Calculated properties

- aluminum phosphide (110)/bismuth telluride (0001) heterojunction: r²SCAN+rVV10 with HSE06 band edges CBO (film − the substrate) 1.71 eV